DFT results

LiFeNbO4 (space group Imma) by LDA (remark: another spin order may be lower) -> total magnetic moment 4.00 μB/formula unit
Sr7Co2O11 (space group I4/mmm) by r2SCAN (remark: the magnetic order is undecided) -> total magnetic moment 4.87 μB/formula unit
LiScSiO₄ (space group C2/m, No. 12) by r2SCAN -> total magnetic moment 0.00 μB/formula unit
NiCo₆Ge (space group P6̄m2, No. 187) by HISS (remark: doubtful: the run may have ended in a false, metastable or unconverged electronic or spin state; another spin order may be lower) -> total magnetic moment 11.23 μB/formula unit
Ca₂MnO₃ (space group Immm, No. 71) by HSE06 (remark: other calculations of this phase find no net moment) -> total magnetic moment 5.00 μB/formula unit
BaSr₂Mn₂O₈ (space group R3m, No. 160) by LDA+U (remark: another spin order may be lower) -> total magnetic moment 4.00 μB/formula unit
MoAs₂P₆ (space group C2/m, No. 12) by r2SCAN -> total magnetic moment 0.00 μB/formula unit
Zr₂MoN₄ (space group Pnma, No. 62) by HSE06 -> total magnetic moment 0.00 μB/formula unit